AlMgIO₆ (P3̄1c)
functional: DFT (r2SCAN)
nearest-neighbour I–O distance: 1.88 angstrom
nearest-neighbour Al–O distance: 1.90 angstrom
nearest-neighbour Mg–O distance: 2.15 angstrom

Cd₃Cu₂Cl₈ (C2/m)
functional: r2SCAN+rVV10
nearest-neighbour Cu–Cl distance: 2.25 angstrom
nearest-neighbour Cd–Cl distance: 2.62 angstrom

orthorhombic Mo₃Fe₂O₁₂
functional: r2SCAN+U
nearest-neighbour Mo–O distance: 1.76 angstrom
nearest-neighbour Fe–O distance: 1.97 angstrom

HgPbCsBr₃ (C2/m)
functional: r2SCAN+rVV10
nearest-neighbour Pb–Br distance: 2.84 angstrom
Hg–Hg nearest-neighbor distance: 3.31 angstrom
nearest-neighbour Cs–Br distance: 3.63 angstrom

InLa₅Se₈ (I4̄)
functional: r2SCAN+rVV10
nearest-neighbour La–Se distance: 3.01 angstrom
nearest-neighbour In–Se distance: 3.16 angstrom

SnDy₃C (Pm3̄m)
functional: DFT (r2SCAN)
nearest-neighbour Dy–C distance: 2.44 angstrom
nearest-neighbour Dy–Sn distance: 3.44 angstrom

C₄H₆CoN₁₄ (P1̄)
functional: r2SCAN+rVV10
nearest-neighbour C–H distance: 1.08 angstrom
N–N nearest-neighbor distance: 1.17 angstrom
nearest-neighbour C–N distance: 1.32 angstrom
nearest-neighbour Co–N distance: 2.08 angstrom

Ga₂ZnTa (P4/mmm)
functional: DFT (r2SCAN)
nearest-neighbour Ta–Ga distance: 2.77 angstrom
nearest-neighbour Zn–Ga distance: 2.77 angstrom

Zr₅Ge₂Te₂ (Cmce)
functional: DFT (r2SCAN)
Ge–Ge nearest-neighbor distance: 2.67 angstrom
nearest-neighbour Zr–Ge distance: 2.76 angstrom
nearest-neighbour Zr–Te distance: 2.94 angstrom

MnZn4 (C2/m)
functional: DFT (r2SCAN)
Zn–Zn nearest-neighbor distance: 2.58 angstrom
nearest-neighbour Mn–Zn distance: 2.66 angstrom

Ca₃As₂F (C2/c)
functional: DFT (r2SCAN)
nearest-neighbour Ca–F distance: 2.24 angstrom
As–As nearest-neighbor distance: 2.57 angstrom
nearest-neighbour Ca–As distance: 2.91 angstrom

YAgRbBr₅ (C2/c)
functional: r2SCAN+rVV10
nearest-neighbour Ag–Br distance: 2.68 angstrom
nearest-neighbour Y–Br distance: 2.77 angstrom
nearest-neighbour Rb–Br distance: 3.34 angstrom

La2O2S (P63/mmc)
functional: DFT (r2SCAN)
nearest-neighbour La–O distance: 2.42 angstrom
nearest-neighbour La–S distance: 3.08 angstrom

V₂NaCs₃Cl₉ (C2/m)
functional: r2SCAN+U+rVV10
nearest-neighbour V–Cl distance: 2.38 angstrom
nearest-neighbour Na–Cl distance: 2.71 angstrom
nearest-neighbour Cs–Cl distance: 3.55 angstrom

scheelite-type ReRbO₄
functional: DFT (r2SCAN)
nearest-neighbour Re–O distance: 1.73 angstrom
nearest-neighbour Rb–O distance: 2.91 angstrom

ZnAgLa₃ (Cmcm)
functional: DFT (r2SCAN)
nearest-neighbour La–Zn distance: 3.22 angstrom
nearest-neighbour La–Ag distance: 3.23 angstrom

Th2N2Te (I4/mmm)
functional: DFT (r2SCAN)
nearest-neighbour Th–N distance: 2.35 angstrom
nearest-neighbour Th–Te distance: 3.61 angstrom

Mo₆W₅Nb (Immm)
functional: DFT (r2SCAN)
nearest-neighbour W–Mo distance: 2.72 angstrom
nearest-neighbour Nb–Mo distance: 2.75 angstrom

NiSbF (Pmmn)
functional: DFT (r2SCAN)
nearest-neighbour Ni–F distance: 1.94 angstrom
nearest-neighbour Sb–F distance: 2.12 angstrom

NiNa₃K₃F₈ (R3̄m)
functional: r2SCAN+U
nearest-neighbour Ni–F distance: 2.04 angstrom
nearest-neighbour Na–F distance: 2.31 angstrom
nearest-neighbour K–F distance: 2.59 angstrom

Sn₄Ga₃ (C2/m)
functional: DFT (r2SCAN)
Ga–Ga nearest-neighbor distance: 2.65 angstrom
nearest-neighbour Ga–Sn distance: 2.85 angstrom

NiHg₂CuF₈ (P1̄)
functional: r2SCAN+U
nearest-neighbour Cu–F distance: 1.89 angstrom
nearest-neighbour Ni–F distance: 1.96 angstrom
nearest-neighbour Hg–F distance: 2.26 angstrom

Pd₆NiCo₂ (C2/m)
functional: DFT (r2SCAN)
Co–Co nearest-neighbor distance: 2.54 angstrom
nearest-neighbour Ni–Pd distance: 2.56 angstrom
nearest-neighbour Co–Pd distance: 2.59 angstrom

AlAgI₄ (I4̄)
functional: r2SCAN+rVV10
nearest-neighbour Al–I distance: 2.55 angstrom
nearest-neighbour Ag–I distance: 2.83 angstrom

Hf2NiP (P21/m)
functional: DFT (r2SCAN)
nearest-neighbour Ni–P distance: 2.28 angstrom
nearest-neighbour Hf–Ni distance: 2.65 angstrom
nearest-neighbour Hf–P distance: 2.68 angstrom

Gd2Ti2O5S2 (I4/mmm)
functional: DFT (r2SCAN)
nearest-neighbour Ti–O distance: 1.80 angstrom
nearest-neighbour Gd–O distance: 2.46 angstrom
nearest-neighbour Gd–S distance: 2.82 angstrom

Y6Ge2As3Se (C2/m)
functional: DFT (r2SCAN)
nearest-neighbour Y–As distance: 2.87 angstrom
nearest-neighbour Y–Ge distance: 2.89 angstrom
nearest-neighbour Y–Se distance: 2.96 angstrom

TcAg₃Br₆Cl₂ (C2/m)
functional: r2SCAN+rVV10
nearest-neighbour Ag–Cl distance: 2.49 angstrom
nearest-neighbour Tc–Br distance: 2.50 angstrom

Cs2PbZnBr6 (Fm-3m)
functional: r2SCAN+rVV10
nearest-neighbour Zn–Br distance: 2.60 angstrom
nearest-neighbour Pb–Br distance: 2.95 angstrom
nearest-neighbour Cs–Br distance: 3.93 angstrom

SmIr2Ge2 (P4/nmm)
functional: DFT (r2SCAN)
nearest-neighbour Ir–Ge distance: 2.42 angstrom
nearest-neighbour Sm–Ir distance: 3.22 angstrom

C₁₃H₁₄FeO₅ (P1̄)
functional: r2SCAN+rVV10
nearest-neighbour H–C distance: 1.08 angstrom
nearest-neighbour C–O distance: 1.15 angstrom
C–C nearest-neighbor distance: 1.41 angstrom
nearest-neighbour Fe–C distance: 1.76 angstrom

ZnRhSc₂ (P4/mmm)
functional: DFT (r2SCAN)
nearest-neighbour Sc–Rh distance: 2.79 angstrom
nearest-neighbour Sc–Zn distance: 2.88 angstrom